First-principles data

compound	symmetry	method	remark	result
KPt2In	I-42d	r2SCAN+rVV10	-	conventional cell volume 351.5 Å³; number of formula units Z 4; volume per atom 21.97 Å³
SrHfRu2Ge2	Pmn21	PBE	-	conventional cell volume (Z = 2) 232.9 Å³
DyMnSi	Pnma	PET-OMat-S (machine-learned potential)	doubtful: it relaxed to a cell whose proportions differ from the given one's by over 8%	conventional cell volume 215.8 Å³; number of atoms in the cell 12
LuMn2SiC	Cmcm	r2SCAN	-	conventional cell volume 269.2 Å³; number of atoms in the cell 20